A V_Hf (q = 0) center in HfZr in P-6m2 (36-atom cell) was studied in PBE, where its mean outward NN displacement Δr around the defect equals -0.008 angstrom and its maximum change in position of a host atom equals 0.031 angstrom.